DFT results

Formula & Space group & Method & Remark & Net moment [μB per formula unit] \\
\hline
CaNb2O4 & Pbcm & r2SCANh & - & 0.00 \\
LaY$_{3}$In$_{2}$ intermetallic & No. 26 & r2SCAN & - & 1.78 \\
lithium cobalt tin oxide Li$_{3}$Co$_{4}$SnO$_{8}$ & No. 12 & PBE+U & another spin order may be lower & 4.99 \\
Na$_{2}$S$_{2}$O$_{6}$ & No. 12 & PBE & - & 0.00 \\